First-principles data

With r2SCAN+rVV10, we obtain for Ce<sub>2</sub>CdSb<sub>4</sub> (P-4m2, No. 115) a cell volume V of 203.8 Å³ and a number of formula units Z of 1.